- m-HfO₂, (S(O) + Liᵢ) complex: HSE06 (remark: some electrons of S_O–Li_i(0) may be the host's own; a level of S_O–Li_i may be missing) binding energy E_b for neutral defects (positive = bound) 0.28 eV
- ZB GaAs, (Ga(As) + Si(As)) complex: HSE06 binding energy E_b for Ga(As)• + Si(As)′ + h⁺ -> (Ga(As)–Si(As))• (positive = bound) 0.49 eV, binding energy E_b for Ga(As)• + Si(As)′ -> (Ga(As)–Si(As))× (positive = bound) 0.41 eV, binding energy E_b for Ga(As)× + Si(As)′ -> (Ga(As)–Si(As))′ (positive = bound) 0.29 eV, binding energy E_b for Ga(As)′ + Si(As)′ -> (Ga(As)–Si(As))′′ (positive = bound) -0.12 eV, binding energy E_b for Ga(As)′′ + Si(As)′ -> (Ga(As)–Si(As))′′′ (positive = bound) -0.55 eV